Simulation summary

Q: What does PBEsol give for rock-salt strontium oxide?
A: The volume of the unit cell (8 atoms) is 135.3 Å³.

Task: estimate the r²SCAN+rVV10 result for Sn3NbS7Se (P3m1).
Answer: cell volume V (Z = 1) 270.7 Å³

Task: estimate the PET-MAD-S 1.6 (machine-learned potential) result for InGaAlAs3 (P3m1).
Answer: unit-cell volume 296.5 Å³ and number of formula units Z 2

Task: estimate the r²SCAN+rVV10 result for the magnesium beryllium telluride Mg3Be2Te5 (Cmc21).
Answer: cell volume (Z = 4) 1144 Å³

Q: What does r²SCAN+D3(BJ) give for Mg2Ta2IBr7 (Cm)?
A: The conventional cell volume (24 atoms) is 634.0 Å³.

Task: estimate the PET-OMAD-S (machine-learned potential) result for the gallium aluminum selenide GaAlSe3 (R3c).
Answer: unit cell volume (hexagonal axes) 624.4 Å³ and number of atoms in the cell 30

Task: estimate the HSE06 result for Tl2TeCl4I2 (I4/m).
Answer: cell volume (Z = 2) 635.2 Å³

Task: estimate the vdW-DF2 result for Mg4InSn (P4/mmm).
Answer: unit-cell volume 169.3 Å³ and number of atoms in the cell 6

Task: estimate the r2SCAN result for LaRu2Si2N (I4/mmm).
Answer: volume of the conventional unit cell (12 atoms) 192.4 Å³ and volume per atom 16.03 Å³

Q: What does vdW-DF3-opt2 give for the vanadium telluride V2Te (P4/nmm)?
A: The unit cell volume (Z = 2) is 108.5 Å³ and the volume per atom is 18.08 Å³.

Q: What does r2SCAN give for intermetallic MgTa5Ru6 (Immm)?
A: The volume of the conventional unit cell is 371.8 Å³ and the number of formula units Z is 2.

Q: What does BEEF-vdW give for ordered Lu2P0.5As0.5Bi (P2/m)?
A: The unit cell volume is 209.9 Å³ and the number of atoms in the cell is 8.

Q: What does r2SCAN give for Sn3Al3Pt4Pd4Hf6 (P-4m2)?
A: The volume of the conventional unit cell is 381.2 Å³ and the number of atoms in the cell is 20.

Task: estimate the r²SCAN+rVV10 result for the lanthanum tin silicide La3SnSi (Cmmm).
Answer: unit cell volume (20 atoms) 615.0 Å³

Task: estimate the PBE result for intermetallic Sm2Co3Ga9 (Cmcm).
Answer: volume of the conventional unit cell (Z = 4) 909.4 Å³

Q: What does r²SCAN+rVV10 give for BaSiP2 (I4/mcm)?
A: The unit cell volume (16 atoms) is 371.7 Å³.